At the r²SCAN+rVV10 level, chalcostibite copper antimony disulphide [Pnma, orthorhombic] shows a frequency of the highest phonon mode of 348 cm^-1, a maximum longitudinal phonon frequency at the Gamma point of 348 cm^-1, a phonon band centre of 179 cm^-1, a Debye temperature from the mean phonon frequency of 343 K, a widest phononic band gap of 15 cm^-1 and a zero-point vibrational energy (ZPVE) of 33.2 meV/atom.

At the PBEsol on HSE06 bands with spin–orbit coupling level, InBPSb [R3m, rhombohedral] shows a hole drift mobility μp (⊥ c, T = 300 K) of 1468 cm²/Vs and a 300 K mobility of holes averaged over directions perpendicular to the stress of 1468 cm²/Vs.

According to r²SCAN, Ti2AgZn [P4/mmm, tetragonal] has a dip position in the reflection spectrum of 570 nm and a dip reflectivity R_dip of 50 %.

At the r²SCAN level, Ca2AuP [Fm-3m, cubic] shows a cell volume per atom of 22.6 Å^3/atom.

At the r²SCAN level, Mn3CoRh12 [P4/mmm, tetragonal] shows a magnetic moment per atom of 0.00 μB/atom.

At the r²SCAN level, HoTl [Pm-3m, cubic] shows a L* value of 84, a CIE a* of -1, a CIELAB yellow-blue coordinate b* of -1 and a chroma C* of 2.

According to r²SCAN with HSE06 band edges, S-site N (NS) in ordered Mg0.2Zn0.8S [P3m1, trigonal] (1a site at (0, 0, 0.13)) (remark: further charges may be stable) has a (-/0) CTL above the VBM of 0.57 eV and a (-/0) CTL below the CBM of 2.88 eV.

According to r²SCAN, SmMoO4F [P21/c] has an rms displacement of O along the a axis at 298 K of 0.113 angstrom, a root-mean-square displacement of oxygen atoms along b at 298 K of 0.109 angstrom, a root-mean-square displacement of oxygen along the c axis at 298 K of 0.109 angstrom, an rms displacement of F along the a axis at 298 K of 0.121 angstrom, a root-mean-square displacement of fluorine atoms along b at 298 K of 0.103 angstrom and a root-mean-square displacement of fluorine along the c axis at 298 K of 0.102 angstrom.

According to r²SCAN, Al-site Pb (PbAl) in Ga3AlN2P2 [Amm2, orthorhombic] (1 out of 4) has a calculated HOMO-LUMO energy gap ΔEHL of 0.000 eV.

At the r²SCAN level, RbAc2IrO6(O2) [P2/m, monoclinic] shows a magnetic moment per atom of 0.00 μB/atom.

According to TM, a neutral vacancy on the La sublattice (VLa) (site 3 of 3) in ordered LaIn0.2Al0.8 [P4/mmm, tetragonal] (40-atom supercell, elemental reference states) (remark: doubtful: it includes the strain energy of another functional's geometry) has an energy of formation of 2.47 eV.

At the r²SCAN level, FePd8Al2 [C2/m, monoclinic] shows a stiffness matrix element C44 of 64.3 GPa, a stiffness matrix element C55 of 27.4 GPa, a stiffness matrix element C66 of 77.2 GPa, a stiffness matrix element C15 of -18.7 GPa, a stiffness matrix element C25 of 17.7 GPa and a stiffness matrix element C35 of 8.2 GPa.